Simulation summary

According to HSE06 with r²SCAN's spin-orbit shift, the 2D heterostructure SnS₂/WTeS has a computed lower sheet's gap of 1.649 eV and a computed upper sheet's gap of 2.457 eV.